lead magnesium niobate (Cmmm), gap: HSE06, wavelength: 589, thickness: 500
functional: an independent-particle absorption spectrum with spin-orbit coupling (PBE, with HSE06's shift)
Abbe number with spin-orbit coupling: 13.0